First-principles data

Q: What does r²SCAN give for magnesium tantalum niobium oxide (MgTaNbO6) [P21212] (300 K)?
A: The Λ_median of heat-carrying phonons is 53 nm, the median group velocity of heat-carrying phonons is 3.0 km s⁻¹ and the median heat-carrier lifetime is 17 ps.

Task: estimate the r²SCAN result for VCr2Ga [Ama2] (at 600 K).
Answer: Λ_median of heat-carrying phonons 13 nm, median group velocity of heat-carrying phonons 2.8 km s⁻¹ and median heat-carrier lifetime 5.5 ps

Task: estimate the r2SCAN+rVV10 result for barium calcium gallium arsenide (Ba2CaGa2As4) [C2/m] (300 K).
Answer: Λ_median of heat-carrying phonons 21 nm, median group velocity of heat-carrying phonons 2.0 km s⁻¹ and median heat-carrier lifetime 10 ps

Task: estimate the r²SCAN result for strontium lanthanum tin oxide (SrLa2SnO6) [R-3] (300 K).
Answer: Λ_median of heat-carrying phonons 37 nm, median group velocity of heat-carrying phonons 2.9 km s⁻¹ and median heat-carrier lifetime 10 ps

Q: What does r²SCAN give for NaEr(PO4)F [C2/m] (300 K)?
A: The Λ_median of heat-carrying phonons is 12 nm, the median group velocity of heat-carrying phonons is 3.2 km s⁻¹ and the median heat-carrier lifetime is 3.4 ps.

Q: What does r2SCAN+rVV10 give for lutetium cadmium selenide (Lu2CdSe4) [Fd-3m] (600 K)?
A: The Λ_median of heat-carrying phonons is 49 nm, the median group velocity of heat-carrying phonons is 1.8 km s⁻¹ and the median heat-carrier lifetime is 28 ps.

Task: estimate the r2SCAN+U result for nickel vanadium oxide (NiVO3) [P-1] (300 K).
Answer: Λ_median of heat-carrying phonons 50 nm, median group velocity of heat-carrying phonons 3.9 km s⁻¹ and median heat-carrier lifetime 11 ps

Task: estimate the r²SCAN result for full-Heusler Fe2TaAl [Fm-3m] (300 K).
Answer: Λ_median of heat-carrying phonons 210 nm, median group velocity of heat-carrying phonons 3.7 km s⁻¹ and median heat-carrier lifetime 61 ps

Task: estimate the r²SCAN result for Ni3Sn-type MoRh3 (600 K).
Answer: Λ_median of heat-carrying phonons 11 nm, median group velocity of heat-carrying phonons 2.0 km s⁻¹ and median heat-carrier lifetime 5.5 ps

Task: estimate the r²SCAN result for D022 TaNi3 (300 K).
Answer: Λ_median of heat-carrying phonons 25 nm, median group velocity of heat-carrying phonons 2.6 km s⁻¹ and median heat-carrier lifetime 10 ps

Task: estimate the r²SCAN result for lithium tantalum oxide (LiTaO3) [P-1] (300 K).
Answer: Λ_median of heat-carrying phonons 27 nm, median group velocity of heat-carrying phonons 3.0 km s⁻¹ and median heat-carrier lifetime 9.2 ps

Q: What does r²SCAN give for Ga2O(PO4) [P-1] (300 K)?
A: The Λ_median of heat-carrying phonons is 8.8 nm, the median group velocity of heat-carrying phonons is 3.3 km s⁻¹ and the median heat-carrier lifetime is 2.3 ps.

Task: estimate the r²SCAN result for Ce2CdO2Se2 [P42/nmc] (at 300 K).
Answer: Λ_median of heat-carrying phonons 18 nm, median group velocity of heat-carrying phonons 2.1 km s⁻¹ and median heat-carrier lifetime 10 ps

Task: estimate the r2SCAN+rVV10 result for InAlSb2 [P-4m2] (at 300 K).
Answer: Λ_median of heat-carrying phonons 240 nm, median group velocity of heat-carrying phonons 2.0 km s⁻¹ and median heat-carrier lifetime 110 ps

Q: What does r²SCAN give for HT-clinoenstatite MgSiO3 (600 K)?
A: The Λ_median of heat-carrying phonons is 11 nm, the median group velocity of heat-carrying phonons is 4.2 km s⁻¹ and the median heat-carrier lifetime is 2.3 ps.

Task: estimate the r²SCAN result for Ti2Pt2InSb [I-42d] (at 600 K).
Answer: Λ_median of heat-carrying phonons 69 nm, median group velocity of heat-carrying phonons 2.4 km s⁻¹ and median heat-carrier lifetime 20 ps